DFT results

compound & space group & theory & unit cell volume (hexagonal axes, Z = 3) [Å³] & volume per atom [Å³] \\
\hline
BaCaBiAsO6 & R3 & MACE-MPA-0+D3(BJ) (machine-learned potential) & 421.6 & 14.05 \\